Task: estimate the r2SCAN meta-GGA result for Ta5Mo4Au (space group P4/mmm).
Answer: Ta 5d PDOS per atom integrated over occupied states 3.9, occupied Ta 5d band center relative to the Fermi level -2.29 eV, Mo 4d PDOS per atom integrated over occupied states 5.4, occupied Mo 4d band center relative to the Fermi level -2.16 eV, Au 5d PDOS per atom integrated over occupied states 9.4 and occupied Au 5d band center relative to the Fermi level -5.67 eV

Task: estimate the r²SCAN+U result for monoclinic FeSrP2O7 (space group P2_1/c).
Answer: bulk modulus 70 GPa

Q: What does DFT-LDA give for trigonal TaZrSe2Te2 (space group P-3m1) (under 0.5 GPa)?
A: The DOS near E_F (about ±0.2 eV) is 0.486 states/eV per atom.

Q: What does r2SCAN meta-GGA give for orthorhombic Pd2Sc7Se2 (space group Imm2)?
A: The bulk modulus is 85 GPa.

Q: What does r²SCAN+U give for trigonal V2Ga4O9 (space group P-3c1)?
A: The average phonon frequency of the Ga atoms is 227 cm⁻¹, the average phonon frequency of the V atoms is 301 cm⁻¹ and the average phonon frequency of the O atoms is 459 cm⁻¹.

Task: estimate the r²SCAN+rVV10 shifted to the HSE06 gap result for monoclinic Cu2ICl3 (space group Pm).
Answer: refractive index extrapolated to infinite wavelength 2.66, electronic part of the relative permittivity (ε_el) 7.08, optical anisotropy Δn in the long-wavelength limit 1.580, birefringence at 589 nm 3.669 and direct absorption onset at α = 1 μm⁻¹ 1.46 eV

Q: What does r2SCAN meta-GGA give for monoclinic Y6CP2S3 (space group C2/m)?
A: The volume is 21.1 Å³ per atom.

Task: estimate the r²SCAN+U result for trigonal CrAl2Ac3O9 (space group P-3m1).
Answer: average chromium spin moment with its induced spin polarisation included 3 Bohr magnetons

Task: estimate the vdW-DF2 result for the (11-20) face of rhombohedral CdPb4STe4 (space group R-3m) (film thickness 8.8 Å).
Answer: CBM depth below vacuum 4.07 eV

Task: estimate the r2SCAN meta-GGA result for tetragonal In4PtPd3Ba2 (space group P-4m2).
Answer: mean net atomic charge of Ba from Bader analysis 1.30 e, mean net atomic charge of Pd from Bader analysis -0.90 e, mean net atomic charge of Pt from Bader analysis -1.14 e and mean net atomic charge of In from Bader analysis 0.31 e

Task: estimate the r2SCAN meta-GGA result for russellite WBi2O6.
Answer: effective electron mass in the c direction 0.76 m_0 and electron effective mass along the a axis 2.5 m_0

Task: estimate the HSE12s result for wolframite-type TaScO4 ((010) in-plane biaxial strain of +1.5%).
Answer: calculated lowest direct band-gap energy E_dir 6.029 eV, E_strain 5.776 meV per atom and average of the two in-plane principal stresses (tension taken as positive) 5.325 GPa

Task: estimate the r2SCAN meta-GGA result for cubic AgIrY2 (space group Fm-3m) (remark: metallic, and in good metals electrons carry most of the heat).
Answer: Pugh's ratio B/G 3.07, compressional wave velocity 4.04 km/s, sound velocity v_T (shear mode) 1.93 km/s, average sound speed v_avg 2.17 km/s, Debye temperature (Θ_D) 232 K and amorphous limit of the lattice thermal conductivity 0.57 W/m-K

Task: estimate the r2SCAN meta-GGA result for tetragonal Al4AuSr2Si3 (space group P-4m2).
Answer: density of states at the Fermi level 0.26 per eV per atom

Task: estimate the r²SCAN+U result for triclinic MnPO4 (space group P-1).
Answer: elastic tensor component C44 52.8 GPa, elastic tensor component C55 33.1 GPa, elastic tensor component C66 55.7 GPa, elastic tensor component C14 -8.9 GPa, elastic tensor component C15 4.8 GPa and elastic tensor component C16 -16.1 GPa

Task: estimate the r2SCAN meta-GGA result for tetragonal NbNdNaKO5 (space group P4/nmm).
Answer: mean force-constant self-term for K 30 N/m, mean force-constant self-term for Na 77 N/m, mean force-constant self-term for Nd 193 N/m, mean force-constant self-term for Nb 637 N/m and mean force-constant self-term for O 193 N/m

Task: estimate the DFT (PBEsol) result for hexagonal Rh5Mg (space group P-62m) ((0001) in-plane biaxial strain of +2%).
Answer: volume 14.2 Å³ per atom

Q: What does HSE06 hybrid DFT give for MnAm2SbO7 (space group Imma)?
A: The calculated minimum direct band gap is 0.69 eV.

Q: What does r²SCAN+U give for triclinic W2TiAlO8 (space group P-1)?
A: The V_zz at the Al nucleus is 1.08 ×10²¹ V/m², the quadrupole asymmetry parameter for aluminum is 0.76, the magnitude of the Al quadrupole coupling constant is 3.84 MHz, the highest zero-field quadrupole resonance frequency of the Al nuclei is 1.06 MHz, the V_zz at the Ti nucleus is 2.21 ×10²¹ V/m² and the quadrupole asymmetry parameter for titanium is 0.77.

Q: What does r2SCAN meta-GGA give for cubic AlTa3 (space group Pm-3n)?
A: The bulk modulus is 186 GPa.

Task: estimate the r2SCAN meta-GGA result for Fe2Si (space group P-3m1).
Answer: mass density 7.33 g cm⁻³, cohesive energy of the solid 4.87 eV/atom and density of states at the Fermi level 0.266 per eV per atom
In the lab, Fe2Si (phase not stated) shows a density of 7 g/cm³.

Q: What does HSE06 hybrid DFT give for tetragonal MnCuBr4 (space group I-4) (wavelength: 193)?
A: The index of refraction at λ = 193 nm (HSE06) is 2.10 and the Δn at 193 nm (HSE06 bands) is 0.115.

Q: What does r2SCAN meta-GGA give for monoclinic NbAs2 (space group C2/m)?
A: The Nb 4d partial density of states at the Fermi level per eV per Nb atom is 0.12, the As 4s partial density of states at the Fermi level per eV per As atom is 0.003 and the As 4p partial density of states at the Fermi level per eV per As atom is 0.036.

Task: estimate the r²SCAN with HSE06 band edges result for a Li_Zn center in tetragonal ZnHgMg2S4 (space group I-42m).
Answer: (+/-) defect level above the top of the valence band 0.76 eV and (+/-) defect level below the bottom of the conduction band 2.03 eV

Task: estimate the PET-OMat-S (machine-learned potential) result for tetragonal ZnCs2Cl4 (space group I4/mmm).
Answer: lowest q = 0 optical phonon frequency ν_opt (minus sign if imaginary) -79.80 cm⁻¹

Task: estimate the r2SCAN meta-GGA result for the (110) surface of Ti3Fe2Pd (space group P4/mmm) (10.1 Å film).
Answer: DOS near E_F (about ±0.2 eV) 0.703 states/eV per atom

Task: estimate the r²SCAN+rVV10 with HSE06 band edges result for Se vacancy in AgBi2Se3Cl (space group P21/m) (site 2e at 0.69 0.25 0.59) (remark: further charges may be stable).
Answer: 0–0 transition energy for electron capture starting from charge state +1 0.85 eV and Franck–Condon shift for electron capture at charge +1 0.89 eV

Q: What does r²SCAN+rVV10 give for tetragonal ZrCu4Te4 (space group I-42m)?
A: The E_form is -0.36 eV/atom.

Q: What does r2SCAN meta-GGA give for orthorhombic Zr6AuN4 (space group Cmcm)?
A: The E_form is -1.56 eV/atom.

Q: What does r²SCAN with HSE06 band edges give for La on Hg's site in AgHg2GaS4 (space group I-42m) (in the growth that favours it most)?
A: The formation energy E_f of the defect with charge +1 for a Fermi level at the top of the valence band is 0.16 eV and the formation energy E_f of the defect with charge 0 for a Fermi level at the top of the valence band is 1.34 eV.

Task: estimate the HSE06 hybrid DFT result for a Vac_Ba center in orthorhombic SnBa2 (space group Pnma) (4c site (0.02, 0.25, 0.18)).
Answer: (0/-) defect level above the top of the valence band 0.00 eV, (0/-) defect level below the bottom of the conduction band 0.36 eV, (-/2-) defect level above the top of the valence band 0.03 eV and (-/2-) defect level below the bottom of the conduction band 0.34 eV

Task: estimate the r2SCAN meta-GGA result for orthorhombic Al2PtZr (space group Cmcm).
Answer: R(450 nm) 49 %, R(550 nm) 55 %, R(633 nm) 55 % and R(650 nm) 55 %